Calculated properties

According to r²SCAN, Mg3Rh4In (R-3m) has an energy above hull (E_hull) of 0.0 meV/atom, a cohesive energy per atom of 4.20 eV/atom, a total DOS at the Fermi energy of 0.42 per eV per atom, an unenhanced Sommerfeld coefficient γ of 8.00 mJ/(mol K²) and a ρ of 8.18 g/cm3.
According to r²SCAN, PuWB4 (Pbam) has an energy above hull (E_hull) of 0.0 meV/atom, a cohesive energy per atom of 6.53 eV/atom, a total DOS at the Fermi energy of 0.39 per eV per atom, an unenhanced Sommerfeld coefficient γ of 5.52 mJ/(mol K²), a ρ of 12.18 g/cm3 and a spin-orbit-corrected formation energy per atom of -0.551 eV/atom.
According to r²SCAN, Ca2Ag5Au4 (Fmmm) has an energy above hull (E_hull) of 97 meV/atom, a cohesive energy per atom of 3.25 eV/atom, a total DOS at the Fermi energy of 0.30 per eV per atom, an unenhanced Sommerfeld coefficient γ of 7.8 mJ/(mol K²), a ρ of 9.85 g/cm3 and a spin-orbit-corrected formation energy per atom of -0.318 eV/atom.
At the r²SCAN level, Sc5Pd4Ga (P4/mmm) shows an energy above hull (E_hull) of 2 meV/atom, a cohesive energy per atom of 4.80 eV/atom, a total DOS at the Fermi energy of 0.60 per eV per atom, an unenhanced Sommerfeld coefficient γ of 14.2 mJ/(mol K²) and a ρ of 6.63 g/cm3.
According to r²SCAN, Sr3Cu4Al2 (C2/m) has an energy above hull (E_hull) of 35 meV/atom, a cohesive energy per atom of 3.32 eV/atom, a total DOS at the Fermi energy of 0.47 per eV per atom, an unenhanced Sommerfeld coefficient γ of 9.99 mJ/(mol K²) and a ρ of 4.62 g/cm3.
According to r²SCAN, SrIrAl4Si2 (P4/mmm) has an energy above hull (E_hull) of 0.0 meV/atom, a cohesive energy per atom of 4.69 eV/atom, a total DOS at the Fermi energy of 0.22 per eV per atom, an unenhanced Sommerfeld coefficient γ of 4.08 mJ/(mol K²), a ρ of 4.98 g/cm3 and a spin-orbit-corrected formation energy per atom of -0.608 eV/atom.
At the r²SCAN level, YSc2PdO (P4/mmm) shows an energy above hull (E_hull) of 113 meV/atom, a cohesive energy per atom of 5.41 eV/atom, a total DOS at the Fermi energy of 0.97 per eV per atom, an unenhanced Sommerfeld coefficient γ of 11.45 mJ/(mol K²) and a ρ of 5.63 g/cm3.
According to r²SCAN, Ni2IrPt5 (Pbam) has an energy above hull (E_hull) of 51 meV/atom, a cohesive energy per atom of 5.65 eV/atom, a total DOS at the Fermi energy of 1.10 per eV per atom, an unenhanced Sommerfeld coefficient γ of 20.72 mJ/(mol K²), a ρ of 18.87 g/cm3 and a spin-orbit-corrected formation energy per atom of -0.039 eV/atom.
At the r²SCAN level, TiAu2Zn2 (Cmcm) shows an energy above hull (E_hull) of 40 meV/atom, a cohesive energy per atom of 3.19 eV/atom, a total DOS at the Fermi energy of 0.43 per eV per atom, an unenhanced Sommerfeld coefficient γ of 5.10 mJ/(mol K²), a ρ of 12 g/cm3 and a spin-orbit-corrected formation energy per atom of -0.320 eV/atom.
At the r²SCAN level, CaNiGe (C2/m) shows an energy above hull (E_hull) of 21 meV/atom, a cohesive energy per atom of 4.10 eV/atom, a total DOS at the Fermi energy of 0.48 per eV per atom, an unenhanced Sommerfeld coefficient γ of 3.42 mJ/(mol K²) and a ρ of 4.77 g/cm3.
At the r²SCAN level, Cu5Ge (C2/m) shows an energy above hull (E_hull) of 17 meV/atom, a cohesive energy per atom of 3.87 eV/atom, a total DOS at the Fermi energy of 0.28 per eV per atom, an unenhanced Sommerfeld coefficient γ of 4.02 mJ/(mol K²) and a ρ of 8.98 g/cm3.
At the r2SCAN+rVV10 level, FrRb2As (Cmcm) shows an energy above hull (E_hull) of 34 meV/atom, a total DOS at the Fermi energy of 0.12 per eV per atom, an unenhanced Sommerfeld coefficient γ of 1.16 mJ/(mol K²), a ρ of 4.08 g/cm3 and a spin-orbit-corrected formation energy per atom of -0.383 eV/atom.
According to r²SCAN, Ta2FePt (P4/mmm) has an energy above hull (E_hull) of 111 meV/atom, a cohesive energy per atom of 6.86 eV/atom, a total DOS at the Fermi energy of 0.54 per eV per atom, an unenhanced Sommerfeld coefficient γ of 5.12 mJ/(mol K²), a ρ of 16.65 g/cm3 and a spin-orbit-corrected formation energy per atom of -0.292 eV/atom.
According to r²SCAN, Sr6In5 (Immm) has an energy above hull (E_hull) of 39 meV/atom, a cohesive energy per atom of 2.56 eV/atom, a total DOS at the Fermi energy of 0.47 per eV per atom, an unenhanced Sommerfeld coefficient γ of 12.1 mJ/(mol K²) and a ρ of 4.57 g/cm3.
According to r²SCAN, Nb5Ru6Pt (Immm) has an energy above hull (E_hull) of 57 meV/atom, a cohesive energy per atom of 6.61 eV/atom, a total DOS at the Fermi energy of 0.67 per eV per atom, an unenhanced Sommerfeld coefficient γ of 19.1 mJ/(mol K²), a ρ of 11.24 g/cm3 and a spin-orbit-corrected formation energy per atom of -0.311 eV/atom.
At the r²SCAN level, Cu5AlGe (P4/mmm) shows an energy above hull (E_hull) of 102 meV/atom, a cohesive energy per atom of 3.86 eV/atom, a total DOS at the Fermi energy of 0.30 per eV per atom, an unenhanced Sommerfeld coefficient γ of 4.90 mJ/(mol K²) and a ρ of 7.47 g/cm3.
At the r²SCAN level, Na2Pd6P (Fm-3m) shows an energy above hull (E_hull) of 0.0 meV/atom, a cohesive energy per atom of 3.75 eV/atom, a total DOS at the Fermi energy of 0.25 per eV per atom, an unenhanced Sommerfeld coefficient γ of 5.40 mJ/(mol K²) and a ρ of 8.06 g/cm3.
According to r²SCAN, Pu6P5Cl (C2/m) has an energy above hull (E_hull) of 0.0 meV/atom, a cohesive energy per atom of 4.74 eV/atom, a total DOS at the Fermi energy of 0.86 per eV per atom, an unenhanced Sommerfeld coefficient γ of 24.4 mJ/(mol K²), a ρ of 9.70 g/cm3 and a spin-orbit-corrected formation energy per atom of -1.592 eV/atom.
At the r²SCAN level, YbCdPb (P-62m) shows an energy above hull (E_hull) of 0.0 meV/atom, a cohesive energy per atom of 2.44 eV/atom, a total DOS at the Fermi energy of 0.32 per eV per atom, an unenhanced Sommerfeld coefficient γ of 2.25 mJ/(mol K²), a ρ of 10.08 g/cm3 and a spin-orbit-corrected formation energy per atom of -0.474 eV/atom.
At the r²SCAN level, Y6PtAg5 (Cmmm) shows an energy above hull (E_hull) of 5 meV/atom, a cohesive energy per atom of 4.22 eV/atom, a total DOS at the Fermi energy of 0.57 per eV per atom, an unenhanced Sommerfeld coefficient γ of 16.2 mJ/(mol K²), a ρ of 7.54 g/cm3 and a spin-orbit-corrected formation energy per atom of -0.492 eV/atom.
According to r²SCAN, ScPd6Au5 (Immm) has an energy above hull (E_hull) of 0.0 meV/atom, a cohesive energy per atom of 4.20 eV/atom, a total DOS at the Fermi energy of 0.27 per eV per atom, an unenhanced Sommerfeld coefficient γ of 7.7 mJ/(mol K²), a ρ of 14.22 g/cm3 and a spin-orbit-corrected formation energy per atom of -0.394 eV/atom.
At the r²SCAN level, Ca3Ni7Al2 (R-3m) shows an energy above hull (E_hull) of 20 meV/atom, a cohesive energy per atom of 4.13 eV/atom, a total DOS at the Fermi energy of 0.65 per eV per atom, an unenhanced Sommerfeld coefficient γ of 18.4 mJ/(mol K²) and a ρ of 5.40 g/cm3.
According to r²SCAN, Ca2LaNi (Amm2) has an energy above hull (E_hull) of 65 meV/atom, a cohesive energy per atom of 3.25 eV/atom, a total DOS at the Fermi energy of 0.78 per eV per atom, an unenhanced Sommerfeld coefficient γ of 7.36 mJ/(mol K²) and a ρ of 3.52 g/cm3.
At the r²SCAN level, La4Mg5Co2 (P2/m) shows an energy above hull (E_hull) of 140 meV/atom, a cohesive energy per atom of 3.05 eV/atom, a total DOS at the Fermi energy of 0.76 per eV per atom, an unenhanced Sommerfeld coefficient γ of 19.7 mJ/(mol K²) and a ρ of 4.45 g/cm3.